[r2SCAN meta-GGA] Bi2O11Ti4 (#15) (remark: without LO-TO splitting): top zone-centre optical mode = 890 cm^-1